DFT results

Compound  Space group  Case  Theory  Computed bandgap [eV]  experimental value
CaScS<sub>2</sub>F  P4/nmm, no. 129  -  HSE  1.02  -
NiAs-type MgSe  P6<sub>3</sub>/mmc, no. 194  -  HSE  3.37  MgSe (zinc blende, F-43m): band gap 4.05 eV (300 K)
AgW<sub>2</sub>O<sub>2</sub>Br<sub>6</sub>  Cm, no. 8  -  HSE  0.00  -
Pt<sub>3</sub>Au<sub>6</sub>ZnHg<sub>2</sub>  Cmm2, no. 35  -  HSEsol  0.00  -
Gd<sub>2</sub>WO<sub>6</sub>  P2/c, no. 13  -  HSE  4.74  -
Sr<sub>15</sub>CuGe<sub>16</sub>O<sub>48</sub>  I4mm, no. 107  -  r²SCAN  0.82  -
NiGa2Te4  P1  -  r2SCAN+rVV10  0.00  -
Ag<sub>4</sub>AlSnSb<sub>2</sub>  P-4m2, no. 115  in the Ag<sub>4</sub>InSnSb<sub>2</sub> lattice  HSEsol  0.00  -
MgYCuZn  F-43m  on the lattice of MgScCuZn  HSE  0.00  -
TiSnSe<sub>2</sub>  R-3m, no. 166  -  r²SCAN  0.00  -
Rb2KNb3O9  P3m1  at 12 GPa  LDA  1.77  -
TiGeO<sub>4</sub>  I-4m2, no. 119  -  HSEsol  4.02  -